Calculated properties

| Compound | Space group | Case | Method | Result |
|---|---|---|---|---|
| monoclinic ZnRh$_{4}$Ni$_{2}$ | C2/m, #12 | - | r²SCAN | mean Bader charge on nickel atoms 0.17 e; mean Bader charge on rhodium atoms -0.20 e; mean Bader charge on zinc atoms 0.46 e |
| rhombohedral Hf3PrF15 | R3m, #160 | - | r²SCAN | electron DOS effective mass 26 m_e; effective density of states in the conduction band at room temperature 3.3e+21 cm⁻³; energy offset of the second conduction band from the first 0.00 eV; hole eff. mass 24 m_e; hole DOS effective mass 16 m_e; effective density of states at the valence band edge at room temperature 1.6e+21 cm⁻³ |
| rhombohedral PtPd$_{8}$Ba$_{3}$ | R$\bar{3}$m, #166 | - | r²SCAN | heat of formation -0.5 eV/atom |
| orthorhombic Na$_{2}$KP | Pmmn, #59 | - | r2SCAN+SOC | VB spin splitting 0.00 meV; k-linear spin-splitting coefficient of the valence band 0.00 eV Å; spin splitting Δ$_{CB}$ 0.00 meV; spin-splitting coefficient α for conduction electrons 0.00 eV Å |
| La2Pd4ZnAs3 | P-4m2 | - | r²SCAN | σ$_{abs}$/V for a small spherical nanoparticle in water at λ = 400–700 nm 19 μm²/μm³; σ$_{abs}$/V for a small spherical nanoparticle in water at λ = 700–1350 nm 8.2 μm²/μm³ |
| In0.75Dy0.25TaO4 | P2/c | random alloy | r²SCAN | mixing enthalpy 11.4 meV/atom; mixing enthalpy interaction parameter 0.366 eV per shared site; density ρ 8.40 g/cm³; deviation from Vegard's law, (V − V$_{Vegard}$)/V$_{Vegard}$ 1.0 % |
| tetragonal Ru$_{2}$CoHf$_{3}$ | P4/mmm, #123 | - | r²SCAN | zz component of the Co electric-field-gradient tensor in its principal axis system 0.33 ×10²¹ V/m²; EFG asymmetry parameter η at the Co site 0.00; Co NQCC (absolute value) 3.34 MHz; highest-frequency Co NQR line 0.715 MHz; zz component of the Ru electric-field-gradient tensor in its principal axis system 0.75 ×10²¹ V/m²; EFG asymmetry parameter η at the Ru site 0.00 |
| rhombohedral Co$_{4}$Rh | R$\bar{3}$m, #166 | (10$\bar{1}$1) facet, 6.6 Å thick film | r²SCAN | surface energy per unit area 2.4 J m⁻² |
| monoclinic ZrMgY$_{2}$O$_{6}$ | P2$_{1}$/c, #14 | at 300 kelvin | r²SCAN | 3rd-order/2nd-order force ratio in percent for thermal displacements with classical statistics 14; percent 4-phonon contribution to τ⁻¹ of heat-carrying phonons 11; 100 × κ$_{C}$/(κ$_{P}$ + κ$_{C}$) 16 |
| MgAl2Te3Se | P1 | at 600 K | r2SCAN+rVV10 | intragrain lattice thermal conductivity along a for a grain size of 100 nm 1.6 W/m-K; single-grain lattice thermal conductivity κ$_{l}$ (b axis, 100 nm grain) 1.6 W/m-K; κ$_{L}$ ∥ c (within one 100 nm grain) 2.0 W/m-K |
| triclinic EuH$_{4}$P$_{2}$O$_{8}$ | P1, #1 | 151Eu Mössbauer spectroscopy | r2SCAN+rVV10 | mean isomer shift δ with respect to EuF$_{3}$ -14.7 mm/s |
| trigonal BeCd$_{4}$Te$_{5}$ | P3m1, #156 | - | r2SCAN+rVV10 | density ρ 5.66 g/cm³; decomposition energy (negative if stable) 62 meV/atom; cohesive energy per atom 2.62 eV/atom |
| tetragonal In$_{16}$Ni$_{3}$Ca$_{4}$ | P4/mmm, #123 | - | r²SCAN | σ$_{abs}$/V for a small spherical nanoparticle in water at λ = 400–700 nm 12 μm²/μm³; σ$_{abs}$/V for a small spherical nanoparticle in water at λ = 700–1350 nm 3.0 μm²/μm³ |
| Cr3Mo3Si2 | R-3 | at 2.5 GPa | r²SCAN | average volume per atom 13 Å³ per atom |
| tetragonal W$_{6}$VTi | P4/mmm, #123 | - | r²SCAN | optical dielectric constant (real part, 633 nm) -1.8; imaginary part of the relative permittivity at 633 nm 24 |
| Ca2CoGa4Ge2 | I4/mmm | - | r²SCAN | λ at the reflectance dip 460 nm; minimum reflectance of the dip 43 % |